Computed values

When bulk PdGa₅ is calculated with r²SCAN, the volumetric change from elements to compound is -7.45 %, the enthalpy of formation is -128.4 kJ/mol and the formation energy relative to competing phases is 7.2 kJ/mol.